| Formula | Space group | System | Theory | Remark | Result |
|---|---|---|---|---|---|
| ordered Ge1.5Si1.5N4 | P-6 | C substitutional on N (next to 3 Si), 6.25% C substitution | HSE06@PBE | - | calculated gap between filled and empty levels 1.848 eV; net spin moment of the cell 1 μB; largest spin moment on one atom 0.230 μB |
| InSc2Y2N5 | I4/mmm | C substitutional on N (next to 1 In, 4 Sc and 1 Y), 20% C substitution | DFT (PBE) | doubtful: the moment doesn't fit the electron count, so bands are partly filled on this k-mesh | calculated gap between filled and empty levels 0.000 eV |